Simulation summary

With DFT-HSE06, we obtain for ScMnAsO(100) surface (P4/nmm) (ScMnAsO termination above ScMnAsO, from the bulk band edges) a surface IP of 4.13 eV.
With DFT-r2SCAN, we obtain for Mo2Se3Te (P-1) (P-1 ordering, 41% unlike pairs) a density of states within about 0.4 eV of the Fermi energy of 0.268 states/eV per atom.
With r2SCAN+rVV10, we obtain for Na(110) on HfO2(210) (polar orthorhombic hafnia structure) (remark: this method failed a lab check: a work of adhesion's change between two substrates) a separation work of 0.90 J/m^2, a work of adhesion (lesser of the work of separation and twice the metal surface energy) of 0.53 J/m^2 and an equilibrium wetting angle θ_eq of 0 degrees.
With DFT-r2SCAN, we obtain for TaRuRhZn (F-43m) an absorptive part of the interband relative permittivity at 0.5 eV of 40, an absorptive part of the interband relative permittivity at 0.75 eV of 31, an absorptive part of the interband relative permittivity at 1 eV of 32, an absorptive part of the interband relative permittivity at 1.25 eV of 29, an absorptive part of the interband relative permittivity at 1.5 eV of 27 and an absorptive part of the interband relative permittivity at 2 eV of 26.
Calculations on a neutral vacant Ti site in Ti5CuSb3 (P6_3/mcm) (Wyckoff position 6g (0.27, 0, 0.25), Ti-rich limit) with DFT-r2SCAN yield an unrelaxed defect formation energy of 1.81 eV and a change in total magnetization of 0.0 Bohr magnetons.
With DFT-r2SCAN, we obtain for PdCu3Al2 (Fddd) an EFG tensor eigenvalue V_zz for Pd of 4.39 ×10²¹ V/m², an electric field gradient asymmetry η at the palladium nucleus of 0.34, an absolute value of the nuclear quadrupole coupling constant of palladium of 70.0 MHz, a highest zero-field quadrupole resonance frequency of the Pd nuclei of 20.6 MHz, an EFG tensor eigenvalue V_zz for Al of -0.40 ×10²¹ V/m² and an electric field gradient asymmetry η at the aluminum nucleus of 0.99.
With DFT-r2SCAN, we obtain for FeIr (Pnma) a mean net atomic charge of Fe from Bader analysis of 0.67 e and a mean net atomic charge of Ir from Bader analysis of -0.67 e.
Calculations on Ba4Ge2SeS7 (P1) with HISS yield a calculated bandgap energy of 3.76 eV.
With HLE17, we obtain for Zn4SnSiO8 (I-4) an effective mass of electrons of 0.36 m0.
With DFT-PBEsol, we obtain for monoclinic gallium monotelluride (C2/m) a calculated E_g^dir of 0.88 eV. Experiment gives it a band gap of 1.8 eV (layered, 0 K).
Calculations on VCo5Ga6 (Immm) with DFT-PBEsol yield a maximum distance from V to its first-shell neighbors of 2.925 angstrom.
With DFT-r2SCAN, we obtain for MgVRh (I4/mmm) a CIE L* of 82, an a* value of 1, a b* of 0.00 and a chroma C* of 1.
Calculations on Li2RuO3 (lithium ruthenate) (C2/m) with DFT-r2SCAN yield a logarithmic derivative of the magnetic moment with respect to volume of 0.05 and a hydrostatic bulk modulus of 126 GPa.
With DFT-r2SCAN, we obtain for Pt9CuIn2 (P4/mmm) an EFG tensor eigenvalue V_zz for Cu of 0.29 ×10²¹ V/m², an electric field gradient asymmetry η at the copper nucleus of 0.00, an absolute value of the nuclear quadrupole coupling constant of copper of 1.55 MHz, a highest zero-field quadrupole resonance frequency of the Cu nuclei of 0.774 MHz, an EFG tensor eigenvalue V_zz for In of 0.33 ×10²¹ V/m² and an electric field gradient asymmetry η at the indium nucleus of 0.00.
Calculations on Rb2CoS2 (Ibam) with r2SCAN+rVV10 yield an effective mass of electrons of 11.00 m0.
Calculations on a free-standing 2D crystal of Hf3S5Te (P31m) (2 layers thick) with r2SCAN+D3(BJ) (remark: doubtful) yield a surface IP of 6.10 eV.
Calculations on SrSc4S6 (Cmcm) with DFT-r2SCAN yield a mean net atomic charge of Sr from Bader analysis of 1.53 e, a mean net atomic charge of Sc from Bader analysis of 1.76 e and a mean net atomic charge of S from Bader analysis of -1.43 e.
With DFT-r2SCAN, we obtain for Ca10(AsO4)6Se (P-3) (evaluated at temperature T = 300 K) a phononic part of the thermal conductivity of 1.4 W/m·K, a lattice thermal conductivity without isotope scattering of 1.4 W/m·K, a lattice thermal conductivity of a polycrystal with 100 nm grains of 1.3 W/m·K, a thermal diffusivity α (lattice only) of 0.60 mm²/s, a volumetric specific heat at constant volume of 2.25 MJ/(m³ K) and an anharmonic linewidth/frequency (heat-capacity-weighted, %) of 3.8.
With HSEsol, we obtain for CaAlSiN3 (calcium aluminum silicon nitride) (P2_1) a softest optical mode frequency at q = 0 (negative if unstable) of 186.0 cm-1.
With r2SCAN+U fit to orders, we obtain for Cu5O2(AsO4)2 (P-1) (transition: Néel) a mean-field Néel temperature T_N from energy mapping of 102 K and a Curie–Weiss temperature Θ_CW from exchange parameters fitted to magnetic orderings of -33 K.
Calculations on the (10-11) surface of NaInO2 (R-3m) (ending in half a plane of Na over O) with DFT-r2SCAN yield a surface energy of 1.20 J/m^2.
With HSE06+D3, we obtain for InS (indium(II) sulfide) (P6_3/mmc) a lattice parameter a of 3.874 angstrom, a length of lattice vector c of 16.64 angstrom, a D_calc of 4.512 g/cm³, an average nearest-neighbour interatomic distance of 2.515 angstrom, a shortest center-to-vertex distance in the S coordination polyhedron of 2.515 angstrom and a maximum distance from S to its first-shell neighbors of 2.515 angstrom. Experiment gives InS (orthorhombic, Pnnm) a density of 5.2 g/cm³ (298 K).
With r2SCAN+U, we obtain for Cs4Co3F10 (P-1) a stiffness matrix element C45 of 0.1 GPa, a stiffness matrix element C46 of 0.0 GPa and a stiffness matrix element C56 of 0.0 GPa.
With r2SCAN + SOC, we obtain for free carriers (electrons) in Zn2Ge3O8 (C2/m) a largest ratio of power factor to scattering time at 300 K of 2.2 ×10¹⁰ W/(m K² s), a largest ratio of power factor to scattering time at 600 K of 6.2 ×10¹⁰ W/(m K² s) and a largest ratio of power factor to scattering time at 900 K of 11 ×10¹⁰ W/(m K² s).
Calculations on C19H17ClO2 (P-1) with DFT-HSE06 yield a calculated E_g^dir of 3.97 eV and a calculated band-gap energy (incl. SOC) of 3.91 eV.
With r2SCAN+U shifted to the HSE06 gap, we obtain for LiAc2MoO6 (P21/c) a calculated onset energy in excess of the band gap E_g of 0.25 eV, a direct absorption edge (α = 10 μm⁻¹) of 1.95 eV, a direct-transition absorption coefficient α(589 nm) of 4.6 per μm and a limiting efficiency of a 0.5-micrometre-thick solar cell based on the direct absorption spectrum of 14.1 %.
With DFT-r2SCAN, we obtain for ZrTi2NiIr2Al3 (Amm2) a distance between the nearest nickel and aluminum atoms of 2.39 angstrom, a distance between the nearest iridium and aluminum atoms of 2.60 angstrom, a distance between the nearest titanium and iridium atoms of 2.65 angstrom and a distance between the nearest zirconium and iridium atoms of 2.76 angstrom.
Calculations on Ho2Ti2O5S2 (I4/mmm) with DFT-r2SCAN yield a cell volume per atom of 14.7 Å^3/atom.
Calculations on ZnGa7 (Pm) with DFT-r2SCAN yield a B_0 of 64 GPa.
With DFT-r2SCAN, we obtain for AgAu12Al6 (R-3) a calculated bandgap energy of 0.00 eV.
With DFT-r2SCAN, we obtain for CrFeAs4 (P2/m) a logarithmic derivative of the magnetic moment with respect to volume of 1.83 and a hydrostatic bulk modulus of 105 GPa.
Calculations on Si on Ga's site in Ga4AsP3 (P-43m) with DFT-HSE06 yield a (+1/0) defect level above the top of the valence band of 1.91 eV and a donor ionization energy (+1/0) of 0.03 eV.